4H-silicon carbide, p-type conduction / PBEsol on HSE06 bands with spin–orbit coupling / density of states mass of all valleys at 300 K: 2.0 m_e / effective density of states at 300 K: 6.9 ×10¹⁹ per cm³ / modelled Seebeck coefficient at 1e18 per cm3 at 300 K: 550 μV/K / modelled highest power factor at 300 K: 49 μW/(cm K²) / electronic permittivity: 6.40 / static permittivity: 9.8